1. monoclinic Ca3Ir2La (C2/m, monoclinic): r²SCAN ρ × λ (worst axis) 37.4 ×10⁻¹⁶ Ω m²
2. trigonal AlAsIn3N3 (P3m1, trigonal): PBEsol volume 17 Å3/atom
3. Lu2RuTiO7 (Fd-3m, cubic), configurationally random alloy: r²SCAN average magnitude of the local Ru spin moment (atomic spheres) 1.18 μ_B
4. monoclinic Al2Cu2STe3 (C2, monoclinic): r2SCAN + spin-orbit coupling Seebeck coefficient α at 900 K without doping -373 μV/K
5. rhombohedral B2C3O2Ti6 (R-3m, rhombohedral): r²SCAN mass per unit volume 4.97 g/cm3, decomposition energy (negative if stable) 8 meV atom⁻¹, atomization energy per atom 6.92 eV per atom, electronic density of states at the Fermi level N(EF) 0.25 per eV per atom
6. rhombohedral CsO8RuS2 (R-3, rhombohedral): r²SCAN mean Bader charge on cesium atoms 0.93 e, mean Bader charge on ruthenium atoms 1.73 e, mean Bader charge on sulfur atoms 4.06 e, mean Bader charge on oxygen atoms -1.35 e
7. tetragonal BaGe2IrSn (I4mm, tetragonal), 119Sn Mössbauer effect: r²SCAN Sn isomer shift relative to CaSnO3 or SnO2 2.15 mm/s, ΔEQ(Sn) 1.12 mm/s, electric field gradient Vzz at Sn -13.6 ×10²¹ V/m², asymmetry parameter of the electric field gradient at Sn 0.00
8. orthorhombic GeIn3La4 (Pmm2, orthorhombic): r²SCAN lanthanum 5d density of states at the Fermi energy per eV per lanthanum atom 0.68, lanthanum 4f density of states at the Fermi energy per eV per lanthanum atom 0.053, indium 5s density of states at the Fermi energy per eV per indium atom 0.010, indium 5p density of states at the Fermi energy per eV per indium atom 0.28, germanium 4s density of states at the Fermi energy per eV per germanium atom 0.006, germanium 4p density of states at the Fermi energy per eV per germanium atom 0.11